Computed values

ScRuSb (space group Pnma) (element: Sb) was studied in r2SCAN, harmonic, where its root-mean-square displacement of Sb along one axis at 298 K by r2SCAN equals 0.072 Å.